Calculated properties

crystal, symmetry, case, method, remark, result
monoclinic CuHg3O4, "C2/c, no. 15", temperature: 300, r2SCAN+U, without scattering by spins, lattice thermal conductivity in its best direction at 300 K by the Boltzmann equation in r2SCAN+U 2.46 W/(m K); mean lattice thermal conductivity with one isotope of each element at 300 K by the Boltzmann equation in r2SCAN+U 2.18 W/(m K); lattice thermal conductivity along a at 300 K by the Boltzmann equation in r2SCAN+U 2.11 W/(m K); lattice thermal conductivity along b at 300 K by the Boltzmann equation in r2SCAN+U 2.03 W/(m K); lattice thermal conductivity along c at 300 K by the Boltzmann equation in r2SCAN+U 2.33 W/(m K)
rhombohedral O6Ta3Ti, "R-3, no. 148", "temperature: 300, grain: 50", r2SCAN+U, -, lattice thermal conductivity in its best direction at 300 K by the Boltzmann equation in r2SCAN+U 13.50 W/(m K); mean lattice thermal conductivity with one isotope of each element at 300 K by the Boltzmann equation in r2SCAN+U 11.67 W/(m K); share of the heat-carrying phonons' scattering that is by four-phonon collisions at 300 K by the Boltzmann equation in r2SCAN+U 1.9 %; free path beyond which half of the heat is carried at 300 K by the Boltzmann equation in r2SCAN+U 127.8 nm; lattice thermal conductivity along a at 300 K by the Boltzmann equation in r2SCAN+U 10.74 W/(m K); lattice thermal conductivity along b at 300 K by the Boltzmann equation in r2SCAN+U 10.74 W/(m K)